- O8 S6 Si4 W3 (C2/m, no. 12): r2SCAN+rVV10 total magnetic moment 0.00 μB/formula unit
- Co1 Fe3 Mn1 Pd3 (Pmm2, no. 25): DFT-PBEsol (remark: another spin order may be lower) net magnetic moment 15.15 μB per formula unit
- VOsSb (F-43m): r2SCAN+rVV10 net moment 0.00 μB/formula unit
- Mn5 Ni4 Pt3 (Pm, no. 6): DFT (r2SCAN) (remark: not the ground state) total magnetic moment 22.50 μB/formula unit
- Cu2 La1 Pt3 (P6/mmm, no. 191): DFT (r2SCAN) net magnetic moment 0.00 μB/formula unit
- Ba1 Cu1 F7 In1 (C2/c, no. 15): r2SCAN+U magnetic moment 1.0 μB per formula unit
- Cl1 H2 P1 (P212121, no. 19): r2SCAN+D4 net magnetisation per formula unit 0.00 μ_B
- Hf1 Mg1 Os2 (Fm-3m, no. 225): DFT-PBEsol total spin moment 0.00 μB/formula unit
- Fe2 Mn1 Ni9 (P4/mmm, no. 123): MS2 total spin moment 16.65 μB/formula unit
- Al3 Fe1 Mn2 (P4/mmm, no. 123): DFT (r2SCAN) net magnetic moment 2.98 μB/formula unit
- Cs2PbTa2O7 (Imm2): DFT (r2SCAN) net magnetic moment 0.00 μB/formula unit
- ilmenite magnesium titanium trioxide: hybrid DFT (HSE06) total spin moment per formula unit 0.00 μB
- Be3 Mg1 Te4 (C2, no. 5): r2SCAN+rVV10 total magnetic moment 0.00 μB per formula unit
- H13 Mg2 Rh5 (P4/mmm, no. 123): DFT (r2SCAN) total spin moment 0.00 μB/formula unit
- B3 N1 Sc3 (P-3m1, no. 164): DFT (r2SCAN) magnetic moment per formula unit 0.00 μB
- Cu2ZnAl (Pmm2): DFT (r2SCAN) magnetic moment per formula unit 0.00 μB
- Cu1 F16 Sb2 Xe2 (P21/c, no. 14): r2SCAN+rVV10 magnetic moment per formula unit 1.00 μB
- Sb2 Se1 (P-3m1, no. 164): r2SCAN+D4 magnetic moment 0.00 μB per formula unit
- MgMoO4 (P-421m): BEEF-vdW total magnetic moment per formula unit 0.00 μB
- Co4 Fe1 Zr1 (F-43m, no. 216): DFT (r2SCAN) magnetic moment 8.65 μB per formula unit
- Ca1 F6 Ir1 (C2/m, no. 12): DFT (r2SCAN) total spin moment 0.00 μB/formula unit
- Ag1 Ni1 (P4/mmm, no. 123): DFT-PBE magnetic moment 0.32 μB per formula unit
- Fe1 Ga2 Te4 (I-4, no. 82): r2SCAN+rVV10 magnetic moment 0.00 μB per formula unit
- Cs2TlAgF6 (Fm-3m): DFT (r2SCAN) magnetic moment 0.00 μB/formula unit